Calculated properties

## Ga4B3As7 (#160)
AM05 results
remark: doubtful: it includes the strain energy of another functional's geometry
ΔEf: 0.0 eV atom⁻¹

## C5H11NO2S (#15)
r2SCAN+rVV10 results
ΔEf: -0.4 eV atom⁻¹

## SrAg8Te6 (#148)
r2SCAN+rVV10 results
ΔEf: -0.3 eV atom⁻¹

## CrSeBr (#164)
r2SCAN+rVV10 results
ΔEf: -1.0 eV atom⁻¹

## CuIn4AlSe8 (P-42m)
r2SCAN+rVV10 results
ΔEf: -0.7 eV atom⁻¹

## LiLu(NO3)3Cl (P1)
HSE results
ΔEf: -1.1 eV atom⁻¹

## NaCl-type CuCl
r²SCAN results
ΔEf: -0.4 eV atom⁻¹
experiment: CuCl (F-43m): formation enthalpy = -137.2 kJ/mol

## Sr2Mg2SiGe (Pmc21)
MACE-MPA-0 (machine-learned potential) results
ΔEf: -0.5 eV atom⁻¹

## Li2YZrF8 (#82)
r²SCAN results
ΔEf: -3.8 eV atom⁻¹

## Na2PbGeSe4 (#8)
r²SCAN results
ΔEf: -0.8 eV atom⁻¹

## Zr2ZnO (#63)
GGA-PBEsol results
ΔEf: -1.5 eV atom⁻¹

## TaW4 (#139)
mBEEF results
ΔEf: -0.1 eV atom⁻¹

## Rb3PbPu3S8 (#166)
r2SCAN+rVV10 results
ΔEf: -1.7 eV atom⁻¹

## Mg5VO6 (C2/m)
BLYP results
ΔEf: -2.7 eV atom⁻¹

## AlVSiO6 (#122)
r²SCAN results
ΔEf: -2.8 eV atom⁻¹

## Ruddlesden–Popper Ca3Mn2O7 (#36)
HSE results
ΔEf: -2.4 eV atom⁻¹

## HfSnSi4O12 (#15)
r²SCAN results
ΔEf: -2.9 eV atom⁻¹

## ScMg5Ag6 (#71)
r²SCAN results
ΔEf: -0.2 eV atom⁻¹

## ordered AlAs0.2Sb0.8 (#82)
SevenNet-0+D3(BJ) (machine-learned potential) results
ΔEf: -0.2 eV atom⁻¹

## Cu4Cd2SiGeS8 (Amm2)
r²SCAN results
ΔEf: -0.6 eV atom⁻¹

## Sr2Y2AgAuSe6 (#38)
HSE results
ΔEf: -1.7 eV atom⁻¹

## Sc6SnGe2Se3 (#12)
r²SCAN results
ΔEf: -1.3 eV atom⁻¹

## Ba2Sr2O3 (Cmm2)
AM05 results
ΔEf: -2.2 eV atom⁻¹

## NaGeAs (#156)
r²SCAN results
ΔEf: -0.3 eV atom⁻¹

## Ta3Ru5 (#55)
r²SCAN results
ΔEf: -0.4 eV atom⁻¹

## Fe2NbSi (#225)
r²SCAN results
ΔEf: -0.3 eV atom⁻¹

## Nb2IrPtSi2 (#14), superlattice with 2/2 periodicity
HSE results
ΔEf: -1.0 eV atom⁻¹

## HfZrW2Si2 (#42)
PET-OMat-S (machine-learned potential) results
ΔEf: -0.4 eV atom⁻¹

## LiBa4Ta3O12 (#186)
r2SCAN+D4 results
ΔEf: -3.3 eV atom⁻¹

## CuCd2(PO4)2 (#2)
r2SCAN+U results
ΔEf: -2.0 eV atom⁻¹

## KSnBr3 (R3c)
GGA-PBEsol results
ΔEf: -1.3 eV atom⁻¹

## La3RuPt (#62)
r²SCAN results
ΔEf: -0.7 eV atom⁻¹